Ba₂AgZn₄Ge₃ [P4̄m2], silver-site indium (In(Ag)), 1 in 4 by PET-OMat-S (machine-learned potential) → substitution energy -0.23 eV
RhPdIn₂ [P4/mmm], indium-site tin (Sn(In)), 1 in 16 by r²SCAN → substitution energy 0.45 eV
K₂HZnSbS₄ [P1̄], potassium-site strontium (Sr(K)) (9-fold site), 1 in 8 by r²SCAN (remark: doubtful: a missing or small moment may come from starting with too little spin, or none) → substitution energy -0.30 eV
Sn₄Si₄CGe₇ [P1], silicon-site antimony (Sb(Si)) (site 4 of 4), 1 in 8 by r²SCAN → substitution energy 0.73 eV